We ran PET-MAD-S 1.6 (machine-learned potential) on Ta3NbC4 (C2/m) and found that its cell volume is 178.3 Å³ and its number of formula units Z is 2.
We ran MACE-MPA-0 (machine-learned potential) on Al1 Cu1 Hf1 Ni1 (Imm2, orthorhombic) and found that its cell volume is 115.8 Å³ and its number of formula units Z is 2.
We ran PET-OMAD-S (machine-learned potential) on Ga2 Pd1 (Fm-3m, cubic) and found that its cell volume is 205.4 Å³ and its number of atoms in the cell is 12.
When Gd2 Ge1 Mn2 Si5 (Amm2, orthorhombic) is calculated with GGA-PBEsol, the cell volume is 325.6 Å³ and the number of formula units Z is 2.
When Sr2NpO5 (C2/c) is calculated with r2SCAN+U, the cell volume (Z = 4) is 513.9 Å³.
When In1 Pd1 (Pm-3m, cubic) is calculated with TM, the cell volume (2 atoms) is 34.34 Å³.
We ran r2SCAN+D4 on (C₂H₆O)₂(Cl₂) (C2/m, monoclinic) and found that its cell volume (Z = 2) is 402.8 Å³.
We ran GGA-PBE on O3 Ti1 Y1 (P6₃/mmc, hexagonal) and found that its cell volume (Z = 2) is 129.3 Å³.
When O6 Sn1 Sr2 Ti1 (P4/mbm, tetragonal) is calculated with SevenNet-l3i5 (machine-learned potential), the cell volume is 259.4 Å³ and the number of atoms in the cell is 20.
We ran GGA-PBEsol on Cr4CN3 (Cmmm) (remark: not the ground state) and found that its cell volume (16 atoms) is 132.8 Å³.
We ran SevenNet-l3i5 (machine-learned potential) on Au1 In8 Ni3 (Ibam, orthorhombic) and found that its cell volume (Z = 4) is 953.5 Å³.
We ran r²SCAN on Hf1 O1 Zn1 Zr2 (Cmc2₁, orthorhombic) and found that its cell volume is 333.5 Å³, its number of atoms in the cell is 20 and its volume per atom is 16.68 Å³.
We ran r²SCAN on Ba1 Pd5 Sn3 (Cmcm, orthorhombic) and found that its cell volume is 780.1 Å³ and its number of atoms in the cell is 36.
When Ca2 S1 Te1 (R-3m, rhombohedral) is calculated with LAK, the cell volume (hexagonal axes) is 339.7 Å³ and the number of formula units Z is 3.
We ran GGA-PBEsol on GaOs2O6 (P42/mnm) and found that its cell volume is 188.1 Å³ and its number of atoms in the cell is 18.
When Cu1 Nb6 P2 (P-62m, hexagonal) is calculated with MS-PBEl, the cell volume (9 atoms) is 143.0 Å³.
When Al1 Ga1 Mg1 O4 (Imma, orthorhombic) is calculated with r²SCAN, the cell volume is 277.2 Å³ and the number of atoms in the cell is 28.
We ran PET-OMat-S (machine-learned potential) on CsCl-type MgPd (Pm-3m, cubic) and found that its cell volume is 32.34 Å³, its number of atoms in the cell is 2 and its volume per atom is 16.17 Å³.
We ran LDA on Ge1 Se8 Si1 Sn2 (P-1, triclinic) and found that its cell volume is 276.5 Å³ and its number of formula units Z is 1.
When In2AsSb (Ima2) is calculated with r²SCAN, the cell volume (32 atoms) is 1018 Å³.
We ran r²SCAN on Hf2 Sn1 Ti3 (Fmmm, orthorhombic) and found that its cell volume (48 atoms) is 943.7 Å³.
We ran PET-OMAD-S (machine-learned potential) on In1 N5 Sc4 (I4/mmm, tetragonal) and found that its cell volume is 228.9 Å³ and its number of formula units Z is 2.
We ran HSEsol on Cu5 Li5 Na4 Si1 Te9 (C222₁, orthorhombic) and found that its cell volume is 2195 Å³ and its number of formula units Z is 4.
When LaLuW2O8 (C2) is calculated with GGA-PBEsol, the cell volume is 299.0 Å³ and the number of formula units Z is 2.
When As1 Ba2 Bi1 Pb1 (Cmc2₁, orthorhombic) is calculated with r²SCAN, the cell volume is 782.9 Å³ and the number of atoms in the cell is 20.
We ran GGA-PBEsol on Ge1 Ni1 Pd1 Si1 (Pmn2₁, orthorhombic) and found that its cell volume (Z = 2) is 111.1 Å³.
We ran GGA-PBEsol on Cd4 S1 Te4 Zn1 (R3m, rhombohedral) and found that its cell volume (hexagonal axes) is 926.5 Å³ and its number of formula units Z is 3.
We ran r²SCAN on Cs1 Ga1 Te2 (C2/c, monoclinic) and found that its cell volume is 673.0 Å³ and its number of atoms in the cell is 16.
We ran GGA-PBEsol on Mo1 Ni1 Pd3 (C2/c, monoclinic) and found that its cell volume (20 atoms) is 275.1 Å³.
When As2 La2 O2 Pd1 Zn1 (P-4m2, tetragonal) is calculated with MACE-MPA-0 (machine-learned potential), the cell volume is 147.6 Å³ and the number of atoms in the cell is 8.
When HfZrTaN3 (P3m1) is calculated with LDA, the cell volume (6 atoms) is 65.96 Å³.
When La2 Pd2 Y1 (P4/mbm, tetragonal) is calculated with r²SCAN, the cell volume is 264.6 Å³ and the number of formula units Z is 2.